First-principles data

Calculations on Mn₂As (dimanganese arsenide) (space group P6̄2m, #189) with SevenNet-0 (machine-learned potential) yield a unit cell volume of 121.8 Å³, a number of formula units Z of 3 and a volume per atom of 13.54 Å³. Calculations on Cd3Pd3Zn2 (space group Immm) with r2SCAN yield a conventional cell volume of 260.4 Å³ and a number of atoms in the cell of 16. Calculations on AgAuCs₄Cu₂ (space group Pmm2, #25) with r2SCAN yield a cell volume of 324.1 Å³ and a number of formula units Z of 1. Calculations on Sb₂Sc₂Se₃Te₃ (space group R3m, #160) with rev-vdW-DF2 yield a unit cell volume (hexagonal axes, 30 atoms) of 834.8 Å³. Calculations on LaRu2Si2N (space group I4/mmm) with r2SCAN yield a cell volume V of 192.2 Å³ and a number of formula units Z of 2. Calculations on Au2SiS3 (space group Cc) with HISS+SOC yield a unit cell volume (Z = 4) of 551.1 Å³. With GAM, we obtain for AgBaScSe₃ (space group Cmcm, #63) a unit cell volume of 660.1 Å³ and a number of atoms in the cell of 24. Calculations on STeV (space group P2₁/m, #11) with r2SCAN yield a volume of the conventional unit cell of 142.9 Å³ and a number of formula units Z of 2. With PET-OMAD-S (machine-learned potential), we obtain for Cd₄S₃Te₃Zn₂ (space group Cm, #8) a unit cell volume (24 atoms) of 648.5 Å³. With PET-MAD-S 1.6 (machine-learned potential), we obtain for Ru₃Si₄W (space group R3, #146) a volume of the unit cell (hexagonal axes) of 321.3 Å³, a number of atoms in the cell of 24 and a volume per atom of 13.39 Å³. With LDA+SOC, we obtain for AlAsGaN (space group P3m1, #156) a unit cell volume (Z = 1) of 64.35 Å³. With MACE-MPA-0 (machine-learned potential), we obtain for CaSnZn2O4 (space group P2/m) a cell volume V of 101.5 Å³, a number of formula units Z of 1 and a volume per atom of 12.69 Å³.